First-principles data

compound  space group  system  theory  remark  result  observed
Y6AtO12  R-3  -  DFT (r2SCAN)  -  Fermi-level DOS projected onto Y 4d orbitals (per eV per Y atom) 0.004; Fermi-level DOS projected onto At 6p orbitals (per eV per At atom) 0.001; Fermi-level DOS projected onto O 2p orbitals (per eV per O atom) 0.041  -
Sc4HfN5  Immm  -  DFT (r2SCAN)  -  Fermi-level density of states g(E_F) in the presence of SOC 0.13 per eV per atom; cohesive energy E_c including the spin-orbit interaction 6.78 eV per atom  -
NiPtCuAl3  Pmm2, No. 25  under 5 GPa pressure  DFT (r2SCAN)  -  lattice parameter along the a axis 4.141 Å; b-axis length 4.140 Å; c lattice constant 5.377 Å; calculated density 7.175 g/cm3; nearest-neighbor distance averaged over all atoms 2.431 Å; minimum first-shell coordination distance d_min of Al 2.443 Å  -
K3Nb(O2)4  I-42m  -  DFT (r2SCAN)  -  ε_∞ 2.67; lattice contribution to the permittivity ε_latt 7.73; refractive index 1.63; double refraction 0.005; sub-gap reflectivity R 0.058; electronic polarizability 15.3 Å³ per formula unit  -
Bi12GeO20  I23  electrons  HSE06 + SOC  -  S (900 K, doping 1e+18 cm⁻³) -678 μV K⁻¹; S (900 K, doping 1e+19 cm⁻³) -480 μV K⁻¹; S (900 K, doping 1e+20 cm⁻³) -284 μV K⁻¹; S (900 K, doping 1e+21 cm⁻³) -104 μV K⁻¹  -
K3B6O10Br  R3m, No. 160  Br-on-O antisite defect, crystallographic site 9b, atomic coordinates (0.22, 0.78, 0.49)  hybrid DFT (HSE06)  -  trap level E_t − E_v (1+/1−) 4.21 eV; trap depth E_c − E_t (1+/1−) 2.44 eV  -
Mo0.641W0.359S2  R3m  random alloy  r2SCAN+rVV10  -  mean Mo–S NN distance 2.41 Å; mean W–S NN distance 2.40 Å  -
yttrium orthoferrite  C2/m, No. 12  -  r2SCAN+U  -  splitting between the top valence band and the next same-spin band 0.26 eV  -
Tl2Cu2STe  Amm2  -  DFT (r2SCAN)  -  conduction-band effective mass 0.16 m_e  -
Mg3Pb4Se7  C2/m, No. 12  -  DFT (PBEsol)  -  lowest optical-branch frequency at the BZ center (negative for an imaginary mode) 42.47 1/cm  -
PdPtCuIn  Pmmm  -  DFT (r2SCAN)  metallic, and in good metals electrons carry most of the heat  B/G 2.62; longitudinal sound velocity 4.45 km/s; sound velocity v_T (shear mode) 2.24 km/s; mean sound velocity v_m 2.51 km/s; Debye temperature 301 K; minimum lattice thermal conductivity 0.81 W m-1 K-1  -
Sr2IrNbO6  C2/m  holes  r2SCAN + SOC  The undoped crystal's own electrons and holes change the coefficient by 10 μV/K or more up to 10¹⁸ per cm³ at 900 K, and the second set's often at heavier doping and lower temperature too. Those values hang on the gap, and on giving electrons and holes the same relaxation time. r2SCAN usually makes a gap too narrow. HSE06 gives these bands a gap of 2.55 eV  S (900 K, doping 1e+18 cm⁻³) 768 μV K⁻¹; S (900 K, doping 1e+19 cm⁻³) 639 μV K⁻¹; S (900 K, doping 1e+20 cm⁻³) 441 μV K⁻¹; S (900 K, doping 1e+21 cm⁻³) 243 μV K⁻¹  -
Y7Al16NbN24  Pm, No. 6  -  r2SCANh  the magnetic order is undecided  total magnetic moment per atom 0.0 Bohr magnetons per atom  -
RbNaAuH3  P63/mmc  -  r2SCAN shifted to the HSE06 gap  -  static refractive index n(0) 1.95; ε_∞ 3.79; real part of the complex refractive index at 589 nm 2.05; optical birefringence (λ → ∞) 0.170; birefringence (λ = 589 nm) 0.226; Abbe number 11  -
CaCuGe2O6  C2/c, No. 15  -  derived from displacements and Berry phases for the dielectric response (r2SCAN+U)  -  lowest polar phonon frequency 120 1/cm  -
Si1−xGex (x = 0.25)/Si heterostructure on a (110) Si0.75Ge0.25 substrate  -  -  HSE06 + SOC  -  conduction-band edge of Si above that of Si0.75Ge0.25 -0.135 eV; valence-band edge of Si0.75Ge0.25 above that of Si 0.152 eV; calculated band gap E_g of Si0.75Ge0.25 1.035 eV; calculated band gap E_g of Si 1.052 eV  the interface of Si with Si0.75Ge0.25: conduction band offset = 0 eV (in size, film, strained, on unstrained Si (y = 0), error 60 meV, in situ x-ray photoemission); the interface of Si0.75Ge0.25 with Si: valence band offset = 0.13 eV (Si0.75Ge0.25's edge is the higher)